r²SCAN predicts that tetragonal ScCo₂Pt [P4mm, tetragonal] has a unit cell volume of 344.6 Å³ and a number of atoms in the cell of 24.
r²SCAN predicts that monoclinic NbCrTe₅ [P2₁/m, monoclinic] has a unit cell volume (14 atoms) of 403.6 Å³.
PET-OMat-S (machine-learned potential) predicts that Ta4MoW [Cmmm] has a unit cell volume of 209.0 Å³, a number of formula units Z of 2 and a volume per atom of 17.42 Å³.
r²SCAN+rVV10 gives La2MgNiBi [P4/mmm] a unit cell volume of 138.2 Å³ and a number of atoms in the cell of 5.
PET-OMAD-S (machine-learned potential) predicts that trigonal Cd₃Hg₂ZnS₆ [P3m1, trigonal] has a unit cell volume of 288.0 Å³, a number of formula units Z of 1 and a volume per atom of 24.00 Å³.
r²SCAN+rVV10 predicts that triclinic CsLaSn₄S₁₀ [P-1, triclinic] has a unit cell volume (32 atoms) of 868.2 Å³.
LAK predicts that cubic ordered AlAs₀.₇₅P₀.₂₅ [P-43m, cubic] has a unit cell volume (8 atoms) of 182.4 Å³.
GGA-PBE predicts that rhombohedral CuInC₂O₆ [R-3, rhombohedral] has a unit cell volume (hexagonal axes, Z = 3) of 327.9 Å³.
r²SCAN+rVV10 gives Ra6Pt2TlBi [Pmc21] a unit cell volume (Z = 2) of 897.4 Å³.
r²SCAN predicts that monoclinic NbNi₅ [C2/m, monoclinic] has a unit cell volume of 138.3 Å³ and a number of atoms in the cell of 12.
MACE-MPA-0 (machine-learned potential) predicts that tetragonal W₂Ru₂GeSi₇ [P4mm, tetragonal] has a unit cell volume of 162.0 Å³ and a number of formula units Z of 1.
GGA-PBE gives orthorhombic SrCaTi₂O₆ [Cmcm, orthorhombic] a unit cell volume (40 atoms) of 473.2 Å³ and a volume per atom of 11.83 Å³.